Crystal	Space group	Method	Result
Sr2CaGa4	Immm, No. 71	r2SCAN meta-GGA	conventional cell volume 386.7 Å³; number of atoms in the cell 14
LiOH·2H2O	P1, No. 1	r2SCAN+D4	conventional cell volume (Z = 1) 67.59 Å³; volume per atom 7.510 Å³
InAlB2Sb2P2	Pmm2, No. 25	PET-MAD-S 1.6 (machine-learned potential)	conventional cell volume 159.8 Å³; number of atoms in the cell 8; volume per atom 19.97 Å³
InGa2N3	Imm2, No. 44	DFT (PBE)	conventional cell volume (Z = 2) 156.9 Å³; volume per atom 13.08 Å³